Formula & Symmetry & Theory & Remark & Result \\
\hline
cubic LaTe (100) on top of tetragonal AlInAs2 (100) [zincblende (110)] & - & r2SCAN+rVV10 & this method failed a lab check: work of separation & work of separation (WoS) 0.98 J/m² \\
triclinic RhSnF6 & P-1, no. 2 & r²SCAN & - & average Bader volume of Rh 15.1 Å^3; average Bader volume of Sn 9.4 Å^3; average Bader volume of F 14.3 Å^3 \\